Within r2SCAN meta-GGA, La2CoGa2 [P-1] is found to have a bulk over shear modulus of 2.12, a longitudinal sound speed of 3.60 km/s, a transverse sound speed of 1.94 km/s, a mean sound speed of 2.16 km/s, a Debye temperature of 224 K and a minimum lattice thermal conductivity of 0.50 W/(m K).